DFT results

[optB88-vdW+SOC] monoclinic Mn3CoFe2 (No. 10), constrained to the Fe2CoPt3 lattice: average DOS within approximately ±0.2 eV of the Fermi level = 1.681 states/eV per atom, maximum local spin moment = 3.332 μ_B, magnitude of the largest atomic orbital magnetic moment = 0.101 μ_B
[r2SCAN+rVV10] monoclinic Pa2SeCl8 (No. 12): electron effective mass mn* (density of states) = 20 m_0, effective density of states for electrons at T = 300 K = 2.2e+21 cm⁻³, spacing of the two lowest CBs = 0.00 eV, mh = 14 m_0, density-of-states mass md* for holes = 7.9 m_0, 300 K effective density of valence-band states NV = 5.6e+20 cm⁻³
[r2SCAN] orthorhombic GaY2SbO7 (No. 74): high-frequency edge of the phonon DOS = 797 cm-1, mean vibrational frequency = 361 cm-1, Debye temperature from the mean phonon frequency = 693 K, max. phononic bandgap width = 10 cm-1, zero-point energy (ZPE) = 67.1 meV/atom, heat capacity per unit mass at constant volume and 298 K = 0.435 J g⁻¹ K⁻¹
[r2SCAN+rVV10] triclinic MoSb2O6 (No. 2): shear modulus G = 39 GPa, Young's modulus = 94 GPa
[HSE06] orthorhombic AlBN2 (No. 26): lattice thermal conductivity (LTC) along the highest-LTC direction, HSE06-BTE, 300 K = 80.36 W/(m K), HSE06 isotope effect P = κ_pure/κ_nat − 1 on the lattice thermal conductivity at 300 K = 1.41 %
[r2SCAN+rVV10] triclinic C9H19O5P (No. 2): cell volume per atom = 8 A^3/atom
[RPBE against the same mixture relaxed again] rhombohedral Au2Ta6C3 (No. 166), compare: mixture: energy above the competing-phase mixture (RPBE) = 16 meV/atom
[r2SCAN] monoclinic MnAsSe (No. 14): shear modulus G = 28.5 GPa, Young's modulus = 75.1 GPa, Poisson's ratio = 0.32, ρ_calc = 5.51 g cm⁻³, bulk modulus of elasticity = 67.2 GPa, universal anisotropy = 0.31
[r2SCAN+rVV10] tetragonal Ag3La4Sb8 (No. 121): ħω_p = 4.22 eV, rms band velocity at the Fermi level = 6.90 ×10⁵ m/s, resistivity–mean free path product (ρλ) = 22.3 ×10⁻¹⁶ Ω m², lowest free-carrier plasma energy = 2.16 eV, maximum Drude plasma frequency = 4.94 eV, ρ × λ (best axis) = 17.5 ×10⁻¹⁶ Ω m²
[PBEsol+DMFT] FePd2Ni (P2/m), at 8 GPa: largest paramagnetic-state d-shell local moment at long times = 2.790 μ_B, highest instantaneous on-site magnetic moment of the d electrons = 2.933 μ_B
[r2SCAN] Y2Pt9Al16 (Immm): per-atom electron population of the occupied Y(4d) states = 2.0, normalized first moment of the occupied Y 4d projected density of states about EF = -2.54 eV, per-atom electron population of the occupied Pt(5d) states = 9.0, normalized first moment of the occupied Pt 5d projected density of states about EF = -4.49 eV, per-atom electron population of the occupied Al(3p) states = 2.2, normalized first moment of the occupied Al 3p projected density of states about EF = -4.21 eV
[HSE06] cubic MoNbBa2O6 (No. 225): computed Eg (direct) = 1.68 eV
[r2SCAN] hexagonal CoHf6Se2 (No. 189), uniaxially strained by +2.4% along [1-100], zero transverse strain: average DOS within approximately ±0.2 eV of the Fermi level = 0.496 states/eV per atom, energy relative to the unstrained structure = 6.889 meV/atom, uniaxial stress (tension positive) = 4.906 GPa
[r2SCAN] hexagonal Fe8MgLuB2 (No. 191): bulk modulus K = 144 GPa
[r2SCAN+rVV10] DyCl3 (Cmcm): average atomic basin volume of dysprosium from Bader analysis = 14.7 Å³, average atomic basin volume of chlorine from Bader analysis = 26.4 Å³
[r2SCAN] (100)-oriented orthorhombic CuPd2Hf surface (No. 59), 4.5 Å slab: surface energy σ = 1.6 J m⁻²
[r2SCAN+U] tetragonal Mo2TaO6 (No. 113): ρ_calc = 7.30 g cm⁻³, formation energy ΔEcp relative to the most competing phases = 5 meV/atom
[HSE06] orthorhombic Cd3PbSe3Te (No. 25), substitutional arsenic impurity at the tellurium site (As_Te), on 1 of 4 sublattice sites: computed largest energy gap near the Fermi level = 1.932 eV, computed electronic gap between occupied and empty levels = 0.000 eV
[PET-OMat-S (machine-learned potential)] tetragonal Cs2AsBr5 (No. 107), substitutional barium impurity at the cesium site (Ba_Cs), on 1 of 8 sublattice sites: substitutional energy = -1.3 eV
[r2SCAN+rVV10] AgAl(Te1−xSx)2 (x = 0.625) (No. 122), substitutionally disordered alloy: mixing enthalpy = 38.4 meV/atom, solid-solution interaction parameter W = 0.328 eV per shared site, ρ_calc = 4.67 g cm⁻³, excess volume relative to Vegard's law = -0.4 %
[HSE06] orthorhombic ordered Sn0.5Ge0.5S (No. 25): computed band gap with SOC = 0.00 eV
[r2SCAN] Ga3WN5 (P21): cell volume per atom = 13 A^3/atom
[r2SCAN] (001)-oriented orthorhombic In5Th3 surface (No. 63), In termination above 2 Th: work function Φ = 3.8 eV
[r2SCAN] orthorhombic MgSc3O (No. 47): resistivity × MFP, worst axis = 26.8 ×10⁻¹⁶ Ω m²
[r2SCAN+U] trigonal ScCoLiF6 (No. 163): saturation magnetic polarisation Js = 0.33 T
[r2SCAN+rVV10] monoclinic Hf2ScTe4 (No. 12): ratio of absorption cross-section to particle volume for a small sphere suspended in water at wavelengths of 400 to 700 nm = 11 μm²/μm³, ratio of absorption cross-section to particle volume for a small sphere suspended in water at wavelengths of 700 to 1350 nm = 9.0 μm²/μm³
[r2SCAN+rVV10 with HSE06 band edges] Pm-3m ErMg(110) on P-4m2 CdZnTe2(100) [zincblende (110)] (remark: this method failed a lab check: a barrier's change between two metals on one substrate; 4f levels left out): n-type barrier height = 0.34 eV, p-type barrier height = 1.19 eV
[r2SCAN+U] triclinic MoCoSr2O6 (No. 2): abs(CQ) for Co = 104 MHz, highest-frequency Co NQR line = 22.1 MHz, molybdenum electric field gradient (Vzz) = 0.90 ×10²¹ V/m², electric field gradient asymmetry η at the molybdenum nucleus = 0.19, abs(CQ) for Mo = 0.480 MHz, highest-frequency Mo NQR line = 0.143 MHz
[r2SCAN] triclinic ZnBaP2O7 (No. 2): bulk modulus K = 61 GPa
[HSE06+D3] cubanite (Fe2CuS3) (No. 62) (remark: D3 may have made this false): bulk modulus K = 70 GPa; vs experiment: bulk modulus = 55.3 GPa (cubanite, single crystal, isothermal, pressure derivative assumed 4, static compression)
[r2SCAN] LaRh2B2C (I4/mmm) (remark: without LO-TO splitting): highest optical phonon frequency at Γ = 1206 cm-1
[r2SCAN] hexagonal LaPoF (No. 194): effective mass of electrons = 0.36 m_0